Compound & Symmetry & Case & Method & Remark & Result \\
\hline
NiAg$_2$Ba$_2$O$_2$Se$_2$ & I4/mmm, #139 & - & DFT (r2SCAN) & - & mean atomic volume 20 Å³ per atom \\
Mo$_2$Ta$_2$O$_{11}$ & R$\bar{3}$m, #166 & conduction electrons & HSE06+SOC & - & maximum power factor divided by relaxation time at 300 K 3.9 ×10¹⁰ W/(m K² s); maximum power factor divided by relaxation time at 600 K 13 ×10¹⁰ W/(m K² s); maximum power factor divided by relaxation time at 900 K 25 ×10¹⁰ W/(m K² s) \\
BaHgO2 & R-3m & - & DFT (r2SCAN) & - & energy above hull (E$_{hull}$) 0.0 meV atom⁻¹; energy of cohesion 3.82 eV per atom; density ρ 6.44 g/cm^3; E$_{form}$ (SOC) -1.792 eV per atom \\
HoTl & Pm-3m & - & DFT (r2SCAN) & - & density of states at the Fermi level with spin-orbit coupling 0.69 per eV per atom \\
Sc4P3 & R-3m & - & DFT (r2SCAN) & - & Sc 3d PDOS at E$_F$ (states/eV/Sc atom) 0.47; P 3p PDOS at E$_F$ (states/eV/P atom) 0.031 \\
C$_{12}$H$_8$N$_4$O & Fdd2, #43 & - & r2SCAN+rVV10 & - & bulk/shear modulus ratio 3.54; longitudinal speed of sound 3.45 km s⁻¹; shear-wave speed c$_s$ 1.56 km s⁻¹; average sound speed v$_{avg}$ 1.76 km s⁻¹; Debye characteristic temperature 240 K; minimum lattice thermal conductivity κ$_{min}$ 0.77 W/(m K) \\
BiCa$_2$K$_2$P & P4mm, #99 & - & r2SCAN+rVV10 & - & electron DOS effective mass 0.26 m_0; effective DOS N$_c$ (T = 300 K) 3.3e+18 cm^-3; ΔE to next CB 0.98 eV; m$_h$ 1.8 m_0; hole DOS mass m$_{dh}$ 10 m_0; N$_v$ at 300 K 8.3e+20 cm^-3 \\
BiO$_4$N & Pcca, #54 & - & hybrid DFT (HSE06) & - & computed lowest direct bandgap 4.13 eV; computed band gap including spin-orbit coupling 3.43 eV; computed lowest direct energy gap with spin–orbit effects 3.45 eV \\
InAg$_2$SeS$_2$ & Cc, #9 & - & DFT (PBEsol) & - & mean atomic volume 24 Å³ per atom \\
Rb2CrF5 & Pnma & - & r2SCAN+U & without LO-TO splitting & highest optical phonon frequency at Γ 596 1/cm \\
BiAgSrSe$_3$ & P2$_1$/m, #11 & - & DFT (r2SCAN) & - & electron effective mass 0.28 m_0 \\
WCo3 & Pm-3m & - & DFT (r2SCAN) & - & ratio of absorption cross-section to particle volume for a small sphere suspended in water at wavelengths of 400 to 700 nm 6.6 μm²/μm³; ratio of absorption cross-section to particle volume for a small sphere suspended in water at wavelengths of 700 to 1350 nm 1.8 μm²/μm³ \\
MoCu$_2$S$_4$ & P$\bar{4}$2m, #111 & interstitial copper & r2SCAN+rVV10 with HSE06 band edges & - & no-phonon line energy for electron trapping by the defect in charge state +1 1.19 eV; relaxation energy for electron capture in charge state +1 0.82 eV \\
Al$_3$P$_2$As & Imm2, #44 & - & DFT (PBEsol) & - & mean atomic volume 21 Å³ per atom \\
InRu$_3$Sc$_2$ & Cmmm, #65 & - & DFT (r2SCAN) & - & shear modulus μ 69.4 GPa; elastic modulus 182 GPa; Poisson's ratio 0.31; density ρ 8.62 g/cm^3; bulk modulus B 162 GPa; universal anisotropy index A^U 0.03 \\
Al$_4$MgAs$_4$Se & R3m, #160 & - & TASK & - & electron effective mass 0.34 m_0 \\